With HSE06, we obtain for a lutetium-on-hafnium substitution complexed with a magnesium-on-hafnium substitution in monoclinic hafnium oxide (P2<sub>1</sub>/c, #14) (remark: the host may rearrange around Lu_Hf–Mg_Hf(+2); the host may rearrange around Lu_Hf–Mg_Hf(+1)) a trap level E<sub>t</sub> − E<sub>v</sub> (2+/+) of 0.22 eV and a trap depth E<sub>c</sub> − E<sub>t</sub> (2+/+) of 5.46 eV.